| Crystal | Symmetry | Theory | Remark | Result |
|---|---|---|---|---|
| YZrTe<sub>2</sub> | R-3m, No. 166 | r2SCAN | - | total spin moment per formula unit 0.00 μB |
| B2 MnNi | Pm-3m, No. 221 | r2SCAN | - | magnetic moment per formula unit 4.8 μB |
| Cr<sub>2</sub>SbO<sub>6</sub> | P4<sub>2</sub>/mnm, No. 136 | r2SCAN | - | total spin moment 5.00 μB per formula unit |
| K2CoVO5 | P21 | r²SCAN+U | - | total magnetic moment per formula unit 0.00 μB |
| CrB-type YSi | - | PBE | - | total spin moment 0.00 μB/formula unit |
| PtSiO<sub>4</sub> | P-1, No. 2 | r2SCAN | - | net moment per formula unit 0.00 μB |
| EuYO<sub>2</sub>(OH)<sub>2</sub> | P2<sub>1</sub>/m, No. 11 | r²SCAN+rVV10 | the magnetic order is undecided | total magnetic moment 6.0 μB/formula unit |
| FeNiSe<sub>4</sub> | C2/m, No. 12 | r2SCAN | other calculations of this phase find no net moment | magnetic moment 1.58 μB per formula unit |
| Cu<sub>5</sub>FeIn<sub>6</sub>O<sub>13</sub> | P-6m2, No. 187 | r²SCAN+U | - | total magnetic moment per formula unit 0.00 μB |
| UIr<sub>3</sub>B<sub>2</sub> | P6/mmm, No. 191 | PBE | - | total spin moment 2.10 μB per formula unit |
| Fe3Si | Fm-3m | r2SCAN | - | net magnetic moment 6.54 μB/formula unit |
| Rb<sub>3</sub>AgPu<sub>2</sub>S<sub>6</sub> | C2/m, No. 12 | r²SCAN+rVV10 | - | magnetic moment per formula unit 0.00 μB |
| K<sub>2</sub>PuZrS<sub>4</sub> | P2/m, No. 10 | r2SCAN | - | net moment per formula unit 0.00 μB |
| InPb<sub>2</sub>Bi | R-3m, No. 166 | r2SCAN | - | net moment 0.00 μB/formula unit |
| PbCaFeN2 | C2/m | HSE06 | another spin order may be lower | net magnetic moment 3.00 μB per formula unit |
| BeZn2P2 | P42/nmc | r²SCAN+rVV10 | - | net moment per formula unit 0.00 μB |
| NaNbN<sub>2</sub> | R32, No. 155 | r2SCAN | - | magnetic moment 0.00 μB per formula unit |
| Fe<sub>13</sub>Ir<sub>3</sub> | P4/mmm, No. 123 | r2SCAN | - | magnetic moment 38.75 μB per formula unit |
| Li<sub>2</sub>VH<sub>4</sub> | Pbam, No. 55 | r2SCAN | - | total magnetic moment per formula unit 0.00 μB |
| ScTi<sub>5</sub> | P-62m, No. 189 | r2SCAN | - | magnetic moment per formula unit 0.00 μB |
| Ca<sub>8</sub>Zn<sub>7</sub>SnO<sub>16</sub> | Cm, No. 8 | r²SCANh | - | magnetic moment per formula unit 0.00 μB |
| Mn<sub>7</sub>C | R-3, No. 148 | r2SCAN | - | magnetic moment 0.00 μB per formula unit |
| InAlS2 | I-42d | r2SCAN | - | net magnetic moment per f.u. 0.00 Bohr magnetons |
| Ga4Ti7O16 | R-3m | r2SCAN | the magnetic order is undecided | total magnetic moment per formula unit 1.04 μB |